Computed values

1. Al23.3Sr8.8Hf8O59.8 glass: r²SCAN+rVV10 (remark: a learned potential made the glass) dens. 4.808 g cm⁻³, elastic modulus 107 GPa, mean cationic coordination number ⟨CN⟩ 5.23, average bond length 2.104 angstrom, formation energy E_f -3.36 eV atom⁻¹
2. Y2Ni12P7 in P-6: r2SCAN crystallographic density Dx 7.12 g cm⁻³, energy above the convex hull of competing phases -9 meV/atom, cohesion energy 4.98 eV atom⁻¹, D(EF) 0.47 per eV per atom
3. BiGeNbSe6 in P-1: r²SCAN+rVV10 crystallographic density Dx 5.89 g cm⁻³, energy above the convex hull of competing phases 18 meV/atom, cohesion energy 3.84 eV atom⁻¹, D(EF) 0.06 per eV per atom
4. Ac2SiO5 in P2_1/c: r2SCAN crystallographic density Dx 7.28 g cm⁻³, energy above the convex hull of competing phases -53 meV/atom, cohesion energy 6.83 eV atom⁻¹
5. BiMoO3 in P-1: r²SCAN+rVV10 crystallographic density Dx 7.85 g cm⁻³, energy above the convex hull of competing phases 61 meV/atom, cohesion energy 5.14 eV atom⁻¹, D(EF) 0.27 per eV per atom
6. ScIrS3 in P2_1/m: r²SCAN+rVV10 crystallographic density Dx 5.75 g cm⁻³, energy above the convex hull of competing phases 88 meV/atom, cohesion energy 5.49 eV atom⁻¹
7. Ge3SbTe6 in P21/m: r²SCAN+rVV10 crystallographic density Dx 6.22 g cm⁻³, energy above the convex hull of competing phases 99 meV/atom, cohesion energy 2.96 eV atom⁻¹, D(EF) 0.22 per eV per atom
8. Cu2Cr2O7 in C2/c: r²SCAN+U crystallographic density Dx 4.10 g cm⁻³
9. K2MgSn in P21/m: r2SCAN crystallographic density Dx 2.47 g cm⁻³, energy above the convex hull of competing phases -35 meV/atom, cohesion energy 1.91 eV atom⁻¹
10. Ce3CCl5 in C2/c: r²SCAN+U crystallographic density Dx 4.19 g cm⁻³
11. Cs4MnW4Tc3O18F6 in P1: r²SCAN+U crystallographic density Dx 5.93 g cm⁻³, D(EF) 0.066 per eV per atom
12. Hf3ON3 in I-43m: r2SCAN crystallographic density Dx 10.71 g cm⁻³, energy above the convex hull of competing phases 107 meV/atom, cohesion energy 7.39 eV atom⁻¹, D(EF) 0.22 per eV per atom
13. TiMo3Ge8 in Pm: r2SCAN crystallographic density Dx 7.958 g cm⁻³, average distance from each atom to its closest neighbor 2.599 angstrom, unit-cell parameter a 6.398 angstrom, cell length b 3.444 angstrom, lattice constant c 8.681 angstrom, conventional unit-cell parameter β 90.09 deg
14. BeAl2SnAs4 in I-42m: r²SCAN+rVV10 crystallographic density Dx 4.47 g cm⁻³, energy above the convex hull of competing phases 4 meV/atom, cohesion energy 3.81 eV atom⁻¹
15. PdCrSe3 in P2/m: HSE06+D3 crystallographic density Dx 6.78 g cm⁻³
16. amorphous In2O3: r²SCAN+rVV10 (remark: a learned potential made the glass) mass density ρm 6.86 g cm⁻³
17. SrPtTe in P213: r²SCAN+rVV10 crystallographic density Dx 8.23 g cm⁻³, energy above the convex hull of competing phases 298 meV/atom, cohesion energy 4.59 eV atom⁻¹
18. Mo3N4 in C2/m: r2SCAN crystallographic density Dx 7.99 g cm⁻³, cohesion energy 5.70 eV atom⁻¹, D(EF) 0.08 per eV per atom
19. CaMoO4 in C2/m: r2SCAN crystallographic density Dx 3.31 g cm⁻³; vs expt.: CaMoO4 (powellite, tetragonal, I41/a): density = 4.256 g/cm³ (X-ray)
20. ScNb2O6 in P2_1/c: r2SCAN crystallographic density Dx 5.05 g cm⁻³, energy above the convex hull of competing phases 41 meV/atom, cohesion energy 6.90 eV atom⁻¹
21. MgHg3O4 in R-3m: r²SCAN+rVV10 crystallographic density Dx 9.70 g cm⁻³, energy above the convex hull of competing phases 161 meV/atom, cohesion energy 2.86 eV atom⁻¹
22. CuBe2GaS4 in I-4: r2SCAN crystallographic density Dx 3.55 g cm⁻³, energy above the convex hull of competing phases 16 meV/atom, cohesion energy 4.22 eV atom⁻¹
23. WTiN glass (atomic ratio W:Ti:N = 38:25:37): r2SCAN (remark: a learned potential made the glass) dens. 11.467 g cm⁻³, average coordination number 9.530, average bond length 2.591 angstrom, formation energy E_f -0.591 eV atom⁻¹
24. Ti3Pt4 in I4/mmm: r2SCAN crystallographic density Dx 13.77 g cm⁻³, average distance from each atom to its closest neighbor 2.632 angstrom, unit-cell parameter a 3.346 angstrom, lattice constant c 19.91 angstrom, mean first-shell distance at the Ti site 2.907 angstrom